At the HSE06 level, Rb3Ag2CaBr9 in P-3m1 shows a calculated band gap Eg of 0.00 eV.
At the GW (G0W0@r2SCAN) level, MgPdBr6 in P-31c (start: r²SCAN) shows a calculated band gap Eg of 2.60 eV.